First-principles data

Formula & Space group & System & Method & Remark & Result \\
\hline
zinc-blende AlAs & F-43m & - & r²SCAN & - & temperature coefficient of the conduction band edge at 300 K (fixed lattice) -0.16 meV/K; zero-point shift ΔE_CBM excluding lattice expansion -36 meV; CBM renormalization at 300 K without thermal expansion -66 meV \\
hexagonal Ho₅Sb₃ & P6₃/mcm & - & r²SCAN+rVV10 & - & D(EF) 0.67 per eV per atom \\
RbK3N4F2 & Cm & at 15 GPa & PET-MAD-S 1.6 (machine-learned potential) & doubtful: it relaxed to a cell whose proportions differ from the given one's by over 8% & lowest zone-centre optic mode frequency (negative when imaginary) 85.14 cm^-1 \\
La2Fe2I & P63/mmc & - & r²SCAN+rVV10 & - & Drude plasma frequency 1.96 eV; root-mean-square Fermi velocity 3.36 ×10⁵ m/s; ρ0 × λ 44.4 ×10⁻¹⁶ Ω m²; minimum plasma energy ħω_p 0.34 eV; maximum plasma frequency 2.39 eV; ρλ product along the best axis 30.1 ×10⁻¹⁶ Ω m² \\
rhombohedral RaGa₂H₆ & R3m & - & r²SCAN+D3(BJ) & - & lowest zone-centre optic mode frequency (negative when imaginary) -262.0 cm^-1 \\
orthorhombic CsCuHgSe₂ & Cmme & - & r²SCAN+rVV10 & - & calculated direct gap Eg^dir 1.81 eV; calculated Eg^SOC 1.47 eV \\
monoclinic W₄SeTe₇ & Cm & - & r²SCAN+rVV10 & - & lowest zone-centre optic mode frequency (negative when imaginary) 21.32 cm^-1 \\
rhombohedral Ti₃NiS₆ & R-3 & - & PBEsol+DMFT & - & largest screened d-shell local moment in the paramagnetic phase 0.315 μ_B; largest instantaneous d-shell moment m_inst 1.503 μ_B; quasiparticle mass enhancement factor m*/mb 1.452 \\
monoclinic Pd₃Bi₂Se₂ & C2/m & -1.5% [001] uniaxial strain & r²SCAN & - & DOS near EF (about ±0.4 eV) 0.304 states/eV per atom; energy difference ΔE with respect to the unstrained lattice 0.902 meV/atom; uniaxial tensile stress (negative in compression) -0.886 GPa \\
PtRhCu10 & C2/m & - & SevenNet-l3i5 (machine-learned potential) & - & formation energy from the elements -0.03 eV/atom \\
(10-10) hexagonal Sc₆RhAs₂ surface & P-62m & 19.0 Å slab & GGA-PBEsol & - & DOS near EF (about ±0.2 eV) 1.244 states/eV per atom \\
triclinic Ag₁₅Al₁₆RhSe₂₄S₈ & P1 & - & r²SCANh & - & calculated Eg^SOC 2.04 eV; density 4.75 g/cm^3; decomposition energy (negative if stable) 26 meV/atom \\